We ran r2SCAN on Zr2TiNi3PdAs4 in Pm and found that its formation energy is -0.82 eV/atom.

We ran LDA on NiGe in P213 and found that its formation energy is -0.24 eV/atom.

When HfNb2Ta6C6 in Immm is calculated with AM05 (remark: doubtful: it includes the strain energy of another functional's geometry), the formation energy is -0.68 eV/atom.

We ran r2SCAN on Zn3SnSe2Te2 in P4/mmm and found that its formation energy is -0.27 eV/atom.

We ran SevenNet-0+D3(BJ) (machine-learned potential) on ordered AlP0.25As0.5Sb0.25 in I-4 and found that its formation energy is -0.37 eV/atom.

When MnNi6Ga intermetallic in P4/mmm is calculated with WC (remark: doubtful: it includes the strain energy of another functional's geometry), the formation energy is -0.20 eV/atom.

When Ba2AgMg intermetallic in Amm2 is calculated with PBEsol, the formation energy is -0.12 eV/atom.

When Co3AlGa2 intermetallic in P-3m1 is calculated with r2SCAN, the formation energy is -0.32 eV/atom.

We ran PBEsol on the titanium cobalt silicide Ti3CoSi2 in Pnnm and found that its formation energy is -0.76 eV/atom.

We ran SevenNet-l3i5 (machine-learned potential) on Cs2K2OI2 in I4/mmm and found that its formation energy is -1.43 eV/atom.

When YCd2Ga2 intermetallic in I4/mmm is calculated with MS-PBEl (remark: doubtful: it includes the strain energy of another functional's geometry), the formation energy is -0.27 eV/atom.

When ScMgCuGa intermetallic in F-43m is calculated with r2SCAN, the formation energy is -0.37 eV/atom.